Calculated properties

When tetragonal TlCuSe2 (space group P-4m2) is calculated with r2SCAN+rVV10, the formation energy is -0.28 eV per atom. Experiment gives TlCuSe2 (I-42d) a formation enthalpy of -97.2 kJ/mol (298 K, EMF).
We ran rVV10 on tetragonal zirconium monosulfide (space group P4/nmm) and found that its density of states within about 0.2 eV of the Fermi level is 0.710 states/eV per atom and its mean Fermi velocity is 4.337 10⁵ m/s.
When cubic Sr3Al2O5Te (space group P2_13) is calculated with r2SCAN, the density is 4.10 g/cm³, the energy above competing phases is 50 meV/atom and the cohesive energy is 5.63 eV/atom.
When monoclinic iridium disulphide (space group C2/m) is calculated with r2SCAN, the density is 8.35 g/cm³, the energy above competing phases is 27 meV/atom, the cohesive energy is 4.84 eV/atom and the states at Fermi level is 0.31 per eV per atom. In the lab, IrS2 (Pnma) shows a density of 8.43 g/cm³ (300 K) and a cohesive energy of 4.77 eV per atom.
We ran r2SCAN+rVV10 on triclinic W3O4Cl8 (space group P1) and found that its volume is 22.1 Å³ per atom.
When tetragonal LaBe2N2 (space group P4/mbm) is calculated with r2SCAN, the density is 5.20 g/cm³, the energy above competing phases is -26 meV/atom, the cohesive energy is 5.48 eV/atom and the states at Fermi level is 0.23 per eV per atom.
We ran HSE03 on alpha-calcium difluoride and found that its calculated band gap is 9.23 eV. When it is measured, the band gap is 12.6 eV.
We ran PBE on cubic Ti6OsPt (space group Pm-3) and found that its density is 8.77 g/cm³, its energy above competing phases is 20 meV/atom, its cohesive energy is 6.19 eV/atom and its states at Fermi level is 1.28 per eV per atom.
We ran PBE on monoclinic NaNiMn2O6 (space group Cm) and found that its calculated least direct gap is 0.44 eV.
We ran r2SCAN+rVV10 on tetragonal Th2Ni2In (space group P4/mbm) and found that its net magnetic moment is 0.00 μB per atom.
When cubic boron nitride (uniaxially strained by -2% along [110]) is calculated with PBEsol, the bulk modulus is 408 GPa. Experimentally, unstrained BN (zinc blende, F-43m) has a bulk modulus of 400 GPa (300 K).
We ran PET-OMAD-S+D3(BJ) (machine-learned potential) on a sheet of monoclinic lithium tetrachlorogallate (space group C2/m) (2-layer) and found that its cleavage energy is 0.29 J/m².
When rhombohedral RbO3Br (space group R3m) is calculated with MACE-MPA-0 (machine-learned potential) (remark: doubtful: it relaxed to a cell whose proportions differ from the given one's by over 8%), the bulk modulus is 17 GPa.
We ran r2SCAN on tetragonal Li2TlCu2Te3 (space group P-4m2) (non-spin-polarized) and found that its volume is 24.0 Å³ per atom.
We ran r2SCAN on NaBO2 (space group R-3c) (remark: without LO-TO splitting) and found that its highest zone-center phonon frequency is 1582 cm⁻¹.
We ran PBE on B1 calcium monotelluride and found that its static dielectric constant is 13.1.
When monoclinic Li4Sr3Ge2N6 (space group C2/m) is calculated with HSEsol, the net magnetic moment is 0.00 μB per atom.
When rhombohedral Hf2CN (space group R3m) is calculated with PBE, the density of states within about 0.2 eV of the Fermi level is 0.323 states/eV per atom and the mean Fermi velocity is 5.272 10⁵ m/s.
We ran HSE06@PBE on Al2O3 (space group Pnnm) and found that its calculated smallest direct gap is 5.140 eV. When Al2O3 (hR10, R-3c) is measured, the band gap is 8.7 eV (ceramic, >99% purity).
When YAuO2 (space group R-3m) (temperature: 300, grain: 20, mass of: Au, mass: 63.5) is calculated with Boltzmann equation in r2SCAN, with Au's mass set to 63.5, the mean lattice thermal conductivity at 300 K by the Boltzmann equation in r2SCAN, with one element's mass changed is 5.64 W/(m K), the lattice thermal conductivity in its best direction at 300 K by the Boltzmann equation in r2SCAN, with one element's mass changed is 6.08 W/(m K), the lattice thermal conductivity in its worst direction at 300 K by the Boltzmann equation in r2SCAN, with one element's mass changed is 4.76 W/(m K), the ratio of the best direction's lattice thermal conductivity to the worst's at 300 K by the Boltzmann equation in r2SCAN, with one element's mass changed is 1.28, the mean lattice thermal conductivity with one isotope of each element at 300 K by the Boltzmann equation in r2SCAN, with one element's mass changed is 5.64 W/(m K) and the mean width of the phonons, as a share of their frequency, at 300 K by the Boltzmann equation in r2SCAN, with one element's mass changed is 5.5 %.
When tetragonal FeRh4Ir (space group P4/mmm) is calculated with r2SCAN, the spin polarisation of the current, negative for the minority spin is 0.0 %, the lowest plasma frequency of any direction is 3.27 eV, the highest plasma frequency of any direction is 6.13 eV, the resistivity times mean free path is 7.4 10⁻¹⁶ Ω m², the resistivity times mean free path, along the best axis is 5.8 10⁻¹⁶ Ω m² and the resistivity times mean free path, along the worst axis is 15.9 10⁻¹⁶ Ω m².
When tetragonal YSnP2 (space group P4/nmm) is calculated with r2SCAN, the density is 4.88 g/cm³, the cohesive energy is 4.39 eV/atom and the states at Fermi level is 0.16 per eV per atom.
We ran r2SCAN on cubic CrPtSb (space group F-43m) and found that its volume is 19.9 Å³ per atom.
When cubic LaRhSi (space group P2_13) is calculated with linear response in PBEsol, the electron-phonon coupling λ is 0.35.
We ran vdW-DF-cx on rhombohedral tungsten sulfide selenide (space group R3m) and found that its net magnetic moment is 0.00 μB per atom.
When orthorhombic potassium pentafluorotellurate(IV) (space group Pbcm) is calculated with r2SCAN, the formation energy is -2.58 eV per atom.
We ran r2SCAN, from the optical spectrum on hexagonal LiMg2Au (space group P6_3/mmc) and found that its plasma energy of the free electrons is 6.39 eV.
We ran r2SCAN on LiMnSb (space group P4/nmm) and found that its net magnetic moment is 0.00 μB per atom.
We ran PBEsol on tetragonal IrCuAl2 (space group P4/mmm) (remark: doubtful) and found that its mean Fermi velocity is 6.835 10⁵ m/s.
When orthorhombic TmHf5NiSb2 (space group Amm2) is calculated with r2SCAN, the volume is 21.1 Å³ per atom.
We ran GFN1-xTB (tight binding) on monoclinic molybdenum sulfoselenide (space group C2/m) (biaxial ε_∥ = -2%, (100) plane) (remark: doubtful: it relaxed to a cell whose proportions differ from the given one's by over 8%) and found that its hole mass (harmonic mean over directions) is 1.401 m_e, its energy relative to the unstrained cell is 8.291 meV/atom and its mean in-plane stress, positive in tension is -3.610 GPa.
When orthorhombic Ir4TeS5 (space group P2_12_12) is calculated with r2SCAN+D4, the density is 10.45 g/cm³ and the energy above competing phases is 116 meV/atom.